| formula | symmetry | functional | result |
|---|---|---|---|
| monoclinic CeCo₂CmO₆ | P2₁ | r2SCAN+U | ΔE_hull 67 meV per atom; crystal density 8.53 g/cc; total moment μ_tot 6 μB per formula unit |
| orthorhombic ScAgGe | Pnma | DFT (r2SCAN) | mean atomic volume 18.4 Å^3/atom |
| monoclinic V₈MoRu₂ | C2/m | DFT (r2SCAN) | mean net atomic charge of V from Bader analysis 0.49 e; mean net atomic charge of Mo from Bader analysis -0.88 e; mean net atomic charge of Ru from Bader analysis -1.51 e |
| Y4CoSn | C2/c | DFT (r2SCAN) | electric field gradient Vzz at Co -0.95 ×10²¹ V/m²; ηQ(Co) 0.49; magnitude of CQ(Co) 9.66 MHz; highest pure quadrupole resonance frequency of cobalt 2.02 MHz; electric field gradient Vzz at Sn 12.5 ×10²¹ V/m²; ηQ(Sn) 0.06 |